{"formula": "Zr₃La₄O₁₂", "sg": "P1", "case": "La_Zr defect, 1a site (0.84, 0.7, 0.46), most favorable growth conditions for the defect", "xc": "r2SCAN with HSE06 band edges", "remark": "further charges may be stable", "midgap formation energy [eV]": -1.10}
{"formula": "benitoite-type MgKP₃O₉", "case": "Hᵢ defect, in the growth environment that most promotes this defect", "xc": "r2SCAN with HSE06 band edges", "midgap formation energy [eV]": 1.80}
{"formula": "Ag₂SrSiS₄", "sg": "I222", "case": "P_Si defect, in the growth environment that most promotes this defect", "xc": "r2SCAN with HSE06 band edges", "remark": "further charges may be stable", "midgap formation energy [eV]": 1.39}
{"formula": "ZrBaO₃", "sg": "R-3c", "case": "Oᵢ defect, in the growth environment that most promotes this defect", "xc": "r2SCAN with HSE06 band edges", "remark": "further charges may be stable", "midgap formation energy [eV]": 2.08}